Within PBE, Lu2Si3N4O3 (P-421m) is found to have a volume of the conventional unit cell (24 atoms) of 281.3 Å³.
PtRuLa₂Si₆ (Amm2, no. 38) was studied in PBEsol, where its conventional cell volume equals 356.6 Å³ and its number of formula units Z equals 2.